Task: estimate the PBEsol result for rock-salt InN.
Answer: volume of the conventional unit cell (8 atoms) 100.6 Å³ and volume per atom 12.57 Å³

Q: What does PBEsol give for ordered Si0.5Ge0.5 in R-3m?
A: The volume of the conventional unit cell (hexagonal axes, 12 atoms) is 255.9 Å³.

Q: What does PBEsol give for NaTlTe2 in R-3m?
A: The volume of the conventional unit cell (hexagonal axes) is 368.0 Å³ and the number of formula units Z is 3.

Q: What does PBEsol give for ordered BaSe0.25Te0.75 in Pmmm?
A: The volume of the conventional unit cell is 321.3 Å³ and the number of atoms in the cell is 8.

Task: estimate the PBE result for Sr2FeI6 in Fm-3m.
Answer: volume of the conventional unit cell 1303 Å³, number of atoms in the cell 36 and volume per atom 36.21 Å³

Task: estimate the r2SCAN result for La3Rh2Ga3 in P-62m (remark: doubtful: this method may have relaxed the cell to another structure than the given one).
Answer: volume of the conventional unit cell (Z = 1) 198.3 Å³

Q: What does PBEsol give for In4Al3P6Bi in Cm?
A: The volume of the conventional unit cell (28 atoms) is 685.4 Å³ and the volume per atom is 24.48 Å³.

Q: What does r2SCAN give for Sc3GeS2 in P-3m1?
A: The volume of the conventional unit cell is 113.5 Å³ and the number of atoms in the cell is 6.

Q: What does r2SCAN give for Nb5WC3 in P3m1?
A: The volume of the conventional unit cell (9 atoms) is 124.4 Å³.

Task: estimate the SevenNet-0 (machine-learned potential) result for Ta3SbO8F4 in Fmmm.
Answer: volume of the conventional unit cell (Z = 4) 974.7 Å³

Task: estimate the r2SCAN+D3(BJ) result for Y4Ge2Br3Cl in Cm.
Answer: volume of the conventional unit cell 565.8 Å³, number of formula units Z 2 and volume per atom 28.29 Å³

Task: estimate the PBEsol result for TaW2Mo2C5 in P-6m2.
Answer: volume of the conventional unit cell 208.4 Å³, number of formula units Z 2 and volume per atom 10.42 Å³

Task: estimate the PBEsol result for Ag3PS3 in R3c.
Answer: volume of the conventional unit cell (hexagonal axes) 843.8 Å³ and number of formula units Z 6

Q: What does r2SCAN give for vulcanite CuTe?
A: The volume of the conventional unit cell (Z = 2) is 96.60 Å³.

Task: estimate the LDA result for Cd3Sn2Te5 in C2/m.
Answer: volume of the conventional unit cell 558.8 Å³ and number of formula units Z 2

Q: What does B3LYP give for C15 ZrCr2?
A: The volume of the conventional unit cell (Z = 8) is 433.2 Å³ and the volume per atom is 18.05 Å³.